Simulation summary

Boltzmann equation in r2SCAN run on barium yttrium nickel oxide (BaY2NiO5) (space group Immm) (remark: without scattering by spins) finished: highest-to-lowest directional ratio of lattice thermal conductivity κ_l at 300 K obtained by solving the BTE with r2SCAN force constants = 1.54, r2SCAN BTE phonon thermal conductivity κ_ph in the direction of poorest heat conduction at 300 K = 2.71 W m⁻¹ K⁻¹, isotropic average of the lattice thermal conductivity tensor at 300 K (Boltzmann transport, r2SCAN meta-GGA) = 3.44 W m⁻¹ K⁻¹
Boltzmann equation in r2SCAN run on magnesium manganese telluride (MgMnTe2) (space group P-4m2) (remark: without scattering by spins) finished: highest-to-lowest directional ratio of lattice thermal conductivity κ_l at 300 K obtained by solving the BTE with r2SCAN force constants = 1.08, r2SCAN BTE phonon thermal conductivity κ_ph in the direction of poorest heat conduction at 300 K = 12.20 W m⁻¹ K⁻¹, average lattice thermal conductivity at 300 K (r2SCAN) = 12.5 W m⁻¹ K⁻¹
Boltzmann equation in r2SCAN+rVV10 run on cadmium manganese aluminum sulfide (CdMnAl4S8) (space group P-4) (remark: without scattering by spins) finished: highest-to-lowest directional ratio of lattice thermal conductivity κ_l at 300 K obtained by solving the BTE with r2SCAN force constants = 1.15, r2SCAN BTE phonon thermal conductivity κ_ph in the direction of poorest heat conduction at 300 K = 5.34 W m⁻¹ K⁻¹, average lattice thermal conductivity at 300 K (r2SCAN+rVV10) = 5.88 W m⁻¹ K⁻¹
Boltzmann equation in r2SCAN+rVV10 run on magnesium zinc telluride (Mg2ZnTe3) (space group Cc) finished: highest-to-lowest directional ratio of lattice thermal conductivity κ_l at 300 K obtained by solving the BTE with r2SCAN force constants = 1.14, r2SCAN BTE phonon thermal conductivity κ_ph in the direction of poorest heat conduction at 300 K = 9.39 W m⁻¹ K⁻¹, mean ratio of phonon line width to phonon frequency at 300 K (DFT-BTE, r2SCAN) = 0.94 %, isotropic average of the lattice thermal conductivity tensor at 300 K (Boltzmann transport, r2SCAN meta-GGA) = 9.97 W m⁻¹ K⁻¹